First-principles data

- B20 CrGe (P213), spins tetrahedral: GGA-PBEsol density of states within about 0.2 eV of the Fermi level 1.204 states/eV per atom, largest spin moment on one atom 0.000 μB, energy relative to the parallel start 10.50 meV per Cr atom
- Al8Cu2RhTi (P422): MS0 (remark: doubtful: it includes the strain energy of another functional's geometry) formation energy -0.29 eV/atom
- Ga2CuNiLa (P4/nmm): r²SCAN field gradient Vzz (La) 1.29 ×10²¹ V/m², field gradient's asymmetry (La) 0.00, quadrupole coupling size (La) 6.41 MHz, highest NQR line (La) 1.37 MHz, field gradient Vzz (Ni) 1.26 ×10²¹ V/m², field gradient's asymmetry (Ni) 0.00
- Ba10N5AtBr4 (R-3m): r²SCAN+rVV10 field gradient Vzz (At) 39.0 ×10²¹ V/m², field gradient's asymmetry (At) 0.00
- amorphous ZnO–In2O3–WO3 (59.2 mol% ZnO, 18.3 mol% In2O3, 22.5 mol% WO3): r²SCAN+rVV10 (remark: a learned potential made the glass) density 6.37 g/cm³
- ScAs–AlP(001) interface: r²SCAN interface energy 1.12 J/m²
- MgAlON (Pca21): r²SCAN rms displacement at 298 K (O, a) 0.070 Å, rms displacement at 298 K (O, b) 0.064 Å, rms displacement at 298 K (O, c) 0.075 Å, rms displacement at 298 K (N, a) 0.062 Å, rms displacement at 298 K (N, b) 0.068 Å, rms displacement at 298 K (N, c) 0.062 Å
- amorphous ZnO–WO3–GeO2 (74 mol% ZnO, 16 mol% WO3, 10 mol% GeO2): r²SCAN+rVV10 (remark: a learned potential made the glass) density 5.915 g/cm³, Young's modulus 76.3 GPa, mean coordination of the cations 4.51, mean bond length 1.946 Å, formation energy -1.79 eV/atom
- rock-salt RbI: PBE+D3 bulk modulus 11 GPa [measured: bulk modulus = 10.532 GPa (isothermal)]
- C4H4CuN3O3 (Pnma): r²SCAN+rVV10 electrons per atom (filled shells, N 2p) 2.8, band centre from the valence band top (filled shells, N 2p) -6.88 eV, electrons per atom (filled shells, H 1s) 0.6, band centre from the valence band top (filled shells, H 1s) -7.18 eV
- Hf2TaNbGe2 (Immm): SevenNet-l3i5 (machine-learned potential) volume 18.3 Å³/atom
- ordered LaSe0.5S0.5 (Pmmn): r²SCAN+rVV10 nearest neighbours (La–S) 2.92 Å, nearest neighbours (La–Se) 2.99 Å
- Au6PtMg5 (Immm): r²SCAN colour CIELAB (L*) 88, colour CIELAB (a*) 0.00, colour CIELAB (b*) 0.00, colour CIELAB (C*) 1
- Pr5As2O10Cl (C2/m): r²SCAN (remark: has imaginary modes) most imaginary phonon frequency -22 cm-1, highest phonon frequency 762 cm-1, highest longitudinal phonon frequency at gamma 762 cm-1
- Gd2Si2O7 (P41212), for T = 600 K: r²SCAN lattice thermal conductivity 2.5 W/(m K), isotopically pure lattice thermal conductivity 2.5 W/(m K), lattice thermal conductivity in 100 nm grains 2.0 W/(m K), lattice thermal diffusivity 0.85 mm²/s, isochoric heat capacity 2.92 MJ/(m³ K), heat capacity weighted anharmonic linewidth percent of frequency 3.1
- ordered TaGa2.5Al0.5(114) surface (I-4m2): r²SCAN (remark: on (114), C next to Ta, H to Al and Ta) energy of CH4's fragments side by side in r2SCAN 0.60 eV
- Sn3Mg6Sr2(10-10) surface (P-62m), 14.9 Å thick: r²SCAN surface energy 0.63 J/m2
- Cr2GaO6 (P42/mnm): r²SCAN+U field gradient Vzz (Ga) 1.83 ×10²¹ V/m², field gradient's asymmetry (Ga) 0.57, quadrupole coupling size (Ga) 7.58 MHz, highest NQR line (Ga) 3.99 MHz, field gradient Vzz (Cr) -5.38 ×10²¹ V/m², field gradient's asymmetry (Cr) 0.66
- LT-Mo2ZrO8: r²SCAN vibrational free energy (50 K) 70 meV/atom, vibrational free energy (100 K) 68 meV/atom, vibrational free energy (200 K) 56 meV/atom, vibrational free energy (298 K) 36 meV/atom, vibrational free energy (600 K) -60 meV/atom, vibrational free energy (1000 K) -241 meV/atom
- C11H16ClNO2 (P-1): r²SCAN+rVV10 energy above hull 136 meV/atom, cohesive energy 4.61 eV/atom, density 1.39 g/cm³
- amorphous Fe51Co35Ta14 (at.%): r²SCAN (remark: a learned potential made the glass; some cells are partly ordered; this method failed its lab check) vibrational thermal conductivity at 300 K 0.71 W/(m K)
- AlCr2V2 (R-3m): r²SCAN states at the Fermi level per eV per atom of its element (V 3d) 1.13, states at the Fermi level per eV per atom of its element (Cr 3d) 0.97, states at the Fermi level per eV per atom of its element (Al 3p) 0.36
- NaLiMnCO7P (P21): HSE sizes of the largest moments within atomic spheres (Mn) 3.34 μB
- Cr5NiS8 (P-1): HSE calculated band gap 0.00 eV